DFT results

Zn7(SO4)2(OH)10 (#2); r²SCAN; energy separation ΔE to the next valence band 0.19 eV
intermetallic LaRhCuGa2 (#129); r²SCAN; ε2 at 3 eV excluding the intraband (Drude) term 8.7; ε2 at 5 eV excluding the intraband (Drude) term 6.5
CaO2 (calcium oxide) (#71); r²SCAN; average volume per atom 12.7 Å3/atom
SrHf4N6 (strontium hafnium nitride) (#63); HSE; theoretical energy gap 1.39 eV